First-principles data

Q: What does r2SCAN+rVV10 give for Cs2TlCaCl5 (P4/mmm)?
A: The number of 5p electrons per cesium atom in filled states is 6.0, the centre of gravity of the occupied Cs 5p states with respect to the top of the valence band is -6.37 eV, the number of 6s electrons per thallium atom in filled states is 2.0, the centre of gravity of the occupied Tl 6s states with respect to the top of the valence band is -3.30 eV, the number of 6p electrons per thallium atom in filled states is 0.6 and the number of 3p electrons per chlorine atom in filled states is 5.7.

Q: What does r²SCAN give for Rh12SrSi6 (R-3m, No. 166)?
A: The ⟨V_Bader⟩(Sr) is 19.3 Å3, the ⟨V_Bader⟩(Rh) is 17.6 Å3 and the ⟨V_Bader⟩(Si) is 9.7 Å3.